PBE predicts that AuGaBi [P4/nmm] has a magnetic moment per formula unit of 0.00 μB. r2SCAN gives VNi9In2 [P4/mmm] a magnetic moment per formula unit of 0.73 μB. r2SCAN gives Cd1 F6 Na2 Zn1 [R$\bar{3}$] a magnetic moment of 0.00 μB/formula unit. r²SCAN+rVV10 gives CrF2 [P21/c] (remark: other calculations of this phase find no net moment) a magnetic moment per formula unit of 4.00 μB. PBEsol gives Co2 Ir1 [I4/mmm] a magnetic moment of 0.00 μB/formula unit. revTPSS predicts that B1 Hf1 Pb1 [P$\bar{3}$m1] has a net moment of 0.00 μB/formula unit. r²SCAN+U predicts that Mo1 O4 W1 [Cmmm] has a magnetic moment of 4.00 μB per formula unit. r2SCAN gives Sc2TeS2 [Fddd] a magnetic moment of 0.00 μB/formula unit. HSE06 predicts that La6 O12 U1 [R$\bar{3}$] has a net moment of 0.00 μB/formula unit. PBE gives Hf1 Rh1 Si1 [Pnma] a magnetic moment of 0.00 μB/formula unit. r²SCAN+rVV10 predicts that Cr1 P1 Se3 [C2/m] has a total spin moment of 3.2 μB/formula unit. SCAN predicts that Al1 Bi2 O6 Ru1 [P4/mmm] has a net moment of 0.00 μB/formula unit. PBEsol gives B8 Cu1 Mn1 [C2/m] a total magnetic moment of 0.49 μB/formula unit. r²SCAN+SOC predicts that B3 C2 Gd2 [Cmmm] (remark: other calculations of this phase find no net moment) has a net magnetic moment of 14.29 μB/formula unit. r2SCAN predicts that Ba1 Li1 Te3 Y1 [Cmcm] has a magnetic moment of 0.00 μB per formula unit. PBE gives Al1 Au2 Zn1 [P$\bar{3}$m1] a total spin moment of 0.00 μB/formula unit. r2SCAN gives orthorhombic LiTiO(PO$_4$) a magnetic moment of 0.00 μB/formula unit. r2SCAN gives Ga19 Nb4 O40 P1 Zn1 [P1] a M$_{tot}$ per f.u. of 0.00 Bohr magnetons. r2SCAN predicts that Hf2 Li1 Se6 Zr1 [P$\bar{3}$1m] has a net magnetic moment of 0.00 μB per formula unit. PBEsol gives Ru2CoCu [R-3m] (remark: doubtful; another spin order may be lower) a magnetic moment per formula unit of 0.70 μB. r²SCAN+rVV10 gives Br2 Cl4 Pu1 Rb2 [C2/m] a net moment per formula unit of 0.00 μB. r2SCAN gives Ni1 Pb1 [P4/nmm] (remark: the magnetic order is undecided) a net magnetic moment of 0.63 μB per formula unit. r2SCAN predicts that Cr1 S4 V2 [C2/m] has a total magnetic moment of 0.00 μB/formula unit. r²SCAN+rVV10 predicts that Al2 Ca1 Sb2 [R$\bar{3}$m] has a total spin moment of 0.00 μB/formula unit. r²SCAN+rVV10 gives PdTe [P21/c] a total magnetic moment of 0.00 μB/formula unit. r²SCAN+rVV10 predicts that Ag2HgSiSeS3 [Cm] has a magnetic moment per formula unit of 0.00 μB. r2SCAN predicts that Bi1 Pb4 [R$\bar{3}$m] has a total magnetic moment of 0.00 μB per formula unit. r²SCAN+rVV10 gives Cu6 K1 Na1 S4 [C2/m] a net moment per formula unit of 0.00 μB. r2SCAN gives Hf7 N24 Ta9 [R$\bar{3}$] a magnetic moment per formula unit of 0.00 μB. r2SCAN gives Fe3NiGa12 [Amm2] (remark: another spin order may be lower) a total spin moment of 1.98 μB per formula unit. r2SCAN gives Cs2HgMnCl6 [P4/mmm] a magnetic moment per formula unit of 0.00 μB. BEEF-vdW predicts that Hf2 Mo1 Ni2 V1 Zr2 [I4mm] (remark: another spin order may be lower) has a total spin moment of 1.70 μB/formula unit.